When La3Co4P4 (space group Immm) is calculated with r2SCAN, the electronic DOS at the Fermi energy is 0.73 per eV per atom.
When tetragonal Ga₅RuLa (space group P4/mmm, no. 123) is calculated with r2SCAN, the electronic DOS at the Fermi energy is 0.32 per eV per atom.
When monoclinic In₃Rh₂La₃ (space group C2/m, no. 12) is calculated with r2SCAN, the electronic DOS at the Fermi energy is 0.49 per eV per atom.
We ran r2SCAN on TiAu4Zn (space group C2/m) and found that its electronic DOS at the Fermi energy is 0.35 per eV per atom.
We ran r2SCAN on orthorhombic Pt₁₄IrMn (space group Amm2, no. 38) and found that its electronic DOS at the Fermi energy is 1.51 per eV per atom.
We ran r2SCAN on hexagonal Mo₄Zr₉Si (space group P6₃/mmc, no. 194) and found that its electronic DOS at the Fermi energy is 0.75 per eV per atom.
We ran r2SCAN on cubic americium dioxide (space group Fm3̄m, no. 225) and found that its electronic DOS at the Fermi energy is 0.70 per eV per atom.
When La6CS5 (space group C2/m) is calculated with r2SCAN, the electronic DOS at the Fermi energy is 0.42 per eV per atom.
We ran r2SCAN on tetragonal Pd₂NpSi₂ (space group I4/mmm, no. 139) and found that its electronic DOS at the Fermi energy is 0.56 per eV per atom.
When tetragonal In₂Pt₉Ta (space group P4/mmm, no. 123) is calculated with r2SCAN, the electronic DOS at the Fermi energy is 0.38 per eV per atom.
We ran r2SCAN on tetragonal IrFe₂Si (space group P4mm, no. 99) and found that its electronic DOS at the Fermi energy is 0.30 per eV per atom.
When La8Ga2Ge (space group C2/m) is calculated with r2SCAN, the electronic DOS at the Fermi energy is 0.93 per eV per atom.